DFT results

V₂HfSrO₈ in C2/m
functional: DFT-HSE06
computed band gap Eg: 4.61 eV

Ga₂Zn₂Ag₇(010) surface in Imm2, 5.9 Å film
functional: vdW-DF2
computed band gap Eg: 0.00 eV

NdNaS₂ in R3̄m
functional: DFT-r2SCAN
remark: 4f levels left out
computed band gap Eg: 2.53 eV

PtFeNb₂Ta₂ in Cmmm, 2 + 2 superlattice
functional: DFT-HSE06
computed band gap Eg: 0.00 eV

Ca2Ni5Sb3 in Cmc21
functional: DFT-r2SCAN
computed band gap Eg: 0.00 eV

BeTe0.631Se0.369 in F-43m, random alloy
functional: DFT-HSE06
computed band gap Eg: 2.78 eV

Zn2In2S5 in P63mc
functional: DFT-HSE06
computed band gap Eg: 0.86 eV
observed: optical gap 2.65 eV (hexagonal, 77 K, from fundamental absorption edge)

ZrAg₂Cs₂Te₄ in C222
functional: DFT-HSE06
computed band gap Eg: 1.98 eV